Computed values

## lanthanum yttriate (#73)
DFT-HSE06 results
conventional cell volume: 1320 Å³
number of formula units Z: 16

## Pb3Al4O9 (#35)
DFT-HSE06 results
cell volume: 1377 Å³
number of atoms in the cell: 96